Simulation summary

crystal, symmetry, case, method, remark, result
MnFe5PtCo, Amm2, -, TASK, -, electronic density of states near the Fermi level (within about 0.2 eV) 0.481 states/eV per atom; spin polarization P close to the Fermi level -49.88 %; highest spin magnetic moment among all atomic sites 3.589 μB
Zr6AuC4, Cmcm, -, DFT-r2SCAN, -, "plasma frequency 2.64 eV; rms Fermi velocity ⟨v_F²⟩^(1/2) 3.30 ×10⁵ m/s; product of electrical resistivity ρ and carrier mean free path λ 25.3 ×10⁻¹⁶ Ω m²; ħω_p,min 1.59 eV; largest principal value of ωp 3.31 eV; best-axis ρλ 16.7 ×10⁻¹⁶ Ω m²"
ScNi9Al2, P4/mmm, -, DFT-r2SCAN, -, number of electrons in occupied 3d states per Sc atom 2.1; band center ε_3d − EF of occupied Sc states -2.58 eV; number of electrons in occupied 3d states per Ni atom 8.9; band center ε_3d − EF of occupied Ni states -2.02 eV; number of electrons in occupied 3p states per Al atom 2.4; band center ε_3p − EF of occupied Al states -4.33 eV
Zn2GeSiN4, P21, "Li on Zn's site, site 2a at 0.08 0 0.37", DFT-HSE06, further charges may be stable, transition level ε(0/−) measured from the VBM 0.63 eV; transition level ε(0/−) measured down from the CBM 3.53 eV
Y3Ni2Rh4, P-1, -, DFT-r2SCAN, -, number of electrons in occupied 4d states per Y atom 2.1; band center ε_4d − EF of occupied Y states -2.62 eV; number of electrons in occupied 3d states per Ni atom 8.8; band center ε_3d − EF of occupied Ni states -1.82 eV; number of electrons in occupied 4d states per Rh atom 8.3; band center ε_4d − EF of occupied Rh states -2.67 eV
CsCdZnF6, Imma, -, DFT-r2SCAN, -, nearest-neighbour Zn–F distance 1.93 Å; nearest-neighbour Cd–F distance 2.17 Å; nearest-neighbour Cs–F distance 3.15 Å
Sr4AsNTe, Cmcm, -, HSE06 + spin-orbit coupling, -, intrinsic Seebeck coefficient at 600 K with DOS scattering -716 μV K⁻¹; intrinsic Seebeck coefficient at 900 K with DOS scattering -534 μV K⁻¹
Rb2(OH)Br, P2_1/m, -, r²SCAN+rVV10, -, K0 18 GPa
PtRh2, Cmcm, -, DFT-HSE06, doubtful: it includes the strain energy of another functional's geometry, formation energy per atom 0.1 eV/atom
PdCrIrO6, P-31c, -, DFT-r2SCAN, -, m(Pd) 0.11 μB; m(Cr) 1.88 μB; m(Ir) -0.49 μB; m(O) -0.11 μB
TaON (100) (P2_1/c) on a HfZrO4 (001) (P-1) [baddeleyite (001)] substrate, -, -, r²SCAN+rVV10, -, work of separation (WoS) 2.68 J/m^2; shortest film–substrate distance 2.02 Å; interface dipole 0.851 eV
Sr2ZrPd3Sb4, P-4m2, -, DFT-r2SCAN, -, average partial charge on strontium by Bader partitioning 1.44 e; average partial charge on zirconium by Bader partitioning 1.43 e; average partial charge on palladium by Bader partitioning -0.75 e; average partial charge on antimony by Bader partitioning -0.51 e
cubic boron arsenide, F-43m, carbon–vacancy defect pair (CAs–VAs), DFT-r2SCAN, C_As–v_As(-1) can rearrange into a lower defect; v_As(0) can rearrange into a lower defect, "binding energy Eb (C_As⁻ + Vac_As⁰ -> (C_As–Vac_As)⁻, positive if bound) 0.53 eV"
PrNdO2Cl2, P4mm, -, DFT-HSE06, 4f levels left out, calculated lowest direct bandgap 6.02 eV
BaNb2O4, P63/mmc, -, DFT-r2SCAN, -, K0 152 GPa
LaPdZn2Ga, Imm2, -, DFT-r2SCAN, -, ρλ along the worst axis 17.5 ×10⁻¹⁶ Ω m²
Mg3Zn4S5Se2, R3m, -, SevenNet-0+D3(BJ) (machine-learned potential), -, elastic stiffness c44 18.33 GPa; Voigt-Reuss-Hill Poisson ratio ν_VRH 0.344; longitudinal acoustic velocity (polycrystalline average) 5.117 km s⁻¹; polycrystalline shear wave velocity 2.495 km s⁻¹; Debye temperature from elastic wave velocities 299.6 K
SrAu3Ga2, P6/mmm, -, DFT-HSE06, -, average volume per atom 21 Å³/atom
ordered Mg2Sn0.5Si0.5, P4/mmm, -, DFT-r2SCAN, -, mean Mg Bader volume 7.6 Å3; mean Sn Bader volume 58.1 Å3; mean Si Bader volume 52.0 Å3
Cs2H2SiP4O14, P-1, "(001) surface, terminated by Cs over O and O", DFT-r2SCAN, -, "surface relaxation Δz of the outer Cs atoms (relative to the slab center, outward positive) -0.42 Å"
In2Ti2O7, C2/m, "fluorine substituting for oxygen (FO), Wyckoff site 2c, atomic coordinates 0, 0, 0.5", DFT-HSE06, further charges may be stable, transition level ε(+/0) measured from the VBM 4.22 eV; transition level ε(+/0) measured down from the CBM 0.65 eV
TaCr2, Fd-3m, "(111) surface, ending in 3 Cr over Ta", DFT-r2SCAN, -, work function 5.1 eV
ScHf2Pd4Si4, Immm, -, DFT-r2SCAN, -, lightness (L*) 75; color coordinate a* 1; CIELAB b* -2; chroma C* 3
AgH3F4, R-3c, -, r²SCAN shifted to the HSE06 gap, -, ordinary refractive index at 589 nm 1.48; RI at 589 nm (along c) 1.45
C14H20Cl2N2Na2O7S2, C2, -, r²SCAN+rVV10 and r²SCAN, signs depend on the cell's orientation, piezoelectric coefficient d14 0.1 pC/N; piezoelectric coefficient d16 2.3 pC/N; piezoelectric coefficient d21 3.8 pC/N; piezoelectric coefficient d22 -0.4 pC/N; piezoelectric coefficient d23 -3.7 pC/N; piezoelectric coefficient d25 -0.7 pC/N
mullite-type Bi2Fe4O9, -, -, DFT-HSE06, -, net spin moment 0.0 μB/atom
Y3MnB7, Cmcm, -, DFT-r2SCAN, -, net spin moment 0.0 μB/atom
Ca7Sb3N2, Cmmm, -, DFT-r2SCAN, -, absorption cross section per unit volume of a small sphere in water from 400 to 700 nm 6.3 μm²/μm³; absorption cross section per unit volume of a small sphere in water from 700 to 1350 nm 6.4 μm²/μm³
YZrCo4, F-43m, -, PBEsol with the coupling to phonons, -, electronic heat capacity coefficient γel 19.16 mJ/(mol K²)
KHgF, P4/nmm, -, DFT-HSE06, -, calculated energy band gap 1.5 eV
Ti3Sn2O10, Cmm2, tellurium substituting for tin (TeSn), the study of a defect in HSE06 (with r²SCAN's lattice and size correction), -, donor ionisation energy EC − ED calculated with HSE06 0.93 eV; deepest defect transition level measured from the nearer of the VBM and CBM (HSE06) 0.93 eV
PbZrO4, I4_1md, at T = 600 K, DFT-r2SCAN, -, phonon frequency below which 50% of the heat is carried 65 cm-1; phonon frequency below which 90% of the heat is carried 186 cm-1